First-principles data

- Hf2N2Se (P6_3/mmc): r²SCAN compression modulus 174 GPa
- yttrium manganese indium telluride (YMnInTe3) (Cmcm): r2SCAN with spin–orbit coupling magneto-crystalline anisotropy energy density K_MCA 0.024 MJ/m³, magnetic anisotropy energy (MAE) 0.028 meV per magnetic atom
- TiCr2B2 (I4/mmm): r²SCAN real permittivity ε′ at 633 nm 3.3, ε_2 at 633 nm 30
- Y3BBi (Pm-3m): r2SCAN+rVV10 plasma frequency ω_p 3.44 eV, Fermi-surface rms average of v_F 4.64 ×10⁵ m/s, electrical resistivity times electron MFP 20.1 ×10⁻¹⁶ Ω m²
- strontium indium aluminum germanide (SrInAlGe2) (P3m1): r²SCAN number of electrons in occupied 5s states per In atom 1.0, occupied In 5s band centre relative to E_F -6.66 eV, number of electrons in occupied 5p states per In atom 1.9, occupied In 5p band centre relative to E_F -4.51 eV, number of electrons in occupied 3p states per Al atom 1.8, occupied Al 3p band centre relative to E_F -4.34 eV
- Bi3AsS6 (P2_1/m), hole transport: r2SCAN with spin–orbit coupling (remark: The undoped crystal's own electrons and holes change the coefficient by 10 μV/K or more up to 10¹⁸ per cm³ at 600 K and up to 10²⁰ at 900 K, and the second set's often at heavier doping and lower temperature too. Those values, of which some even have their sign reversed, hang on the gap, and on giving electrons and holes the same relaxation time. r2SCAN usually makes a gap too narrow. HSE06 gives these bands a gap of 0.95 eV) peak τ-scaled power factor σS²/τ at 300 K 10 ×10¹⁰ W/(m K² s), peak τ-scaled power factor σS²/τ at 600 K 15 ×10¹⁰ W/(m K² s), peak τ-scaled power factor σS²/τ at 900 K 20 ×10¹⁰ W/(m K² s)
- CaAgInF6 (P42nm): r²SCAN ω_max 527 1/cm, first moment of the normalized phonon density of states 227 1/cm, θ_D (from mean phonon frequency) 436 K, width of the largest phonon bandgap 14 1/cm, ZPVE 42.3 meV atom⁻¹, specific isochoric heat capacity c_v at T = 298 K 0.525 J/(g K)
- amorphous silicon titanium scandium oxynitride (Si0.84Ti0.1Sc0.06O1.689N0.188): a learned potential mass density ρ_m 2.430 g/cc, atomic density 69.331 atoms/nm³, average cation coordination number 4.103
- Rb3Sc(BO3)2 (P-3m1): r2SCAN shifted to the HSE06 gap direct absorption edge (α = 1 μm⁻¹) 5.37 eV, computed absorption onset energy minus bandgap 1.10 eV, direct absorption edge (α = 10 μm⁻¹) 6.13 eV, coefficient of direct absorption for 589 nm light 0.00 per μm, ideal solar cell efficiency for a 0.5 μm thick absorber with direct absorption only 0.0 %
- aluminum rhodium oxide (AlRhO3) (R3c): HSE06 computed energy gap 3.6 eV
- ScAgZn10 (Pmmm), neutral Sc vacancy, Sc-rich: r²SCAN (remark: Another defect let the crystal relax to a form that is 35 meV per atom lower, so the crystal is unstable at 0 K, and these numbers are for the undistorted form) formation energy without structural relaxation 2.72 eV, ΔM_tot 0.0 μB
- intermetallic La3Ni2Ru (P4/mmm): r²SCAN principal component of the electric field gradient at the nickel site -0.20 ×10²¹ V/m², EFG asymmetry parameter η at the Ni site 0.00, magnitude of e²qQ/h at the Ni site 0.800 MHz, highest pure quadrupole resonance frequency of nickel 0.400 MHz, principal component of the electric field gradient at the ruthenium site 3.00 ×10²¹ V/m², EFG asymmetry parameter η at the Ru site 0.00